Computed values

P-3m1 Rb2PtC2(10-10) on R-3 CaSnO3(10-14) / r2SCAN+rVV10 / work of separation: 0.323 J/m² / shortest distance across: 2.62 Å / interface dipole: -0.980 eV
La2LiO6Ru [C2/m], -3.6% biaxial strain parallel to (001), zero out-of-plane strain / PBEsol+DMFT / largest lasting moment of a d shell in the paramagnet: 2.245 μB / largest instantaneous moment of a d shell: 2.578 μB
WCu5 [R32] / SevenNet-0 (machine-learned potential) / bulk modulus: 162 GPa
Ca2NiSi [R3m] / r2SCAN+DMFT at 600 K with a fixed double counting / magnetic ions' share of the states at the poorer edge of the gap by DMFT, taken as 0 if there is no gap or a wide band sets it: 0.00 %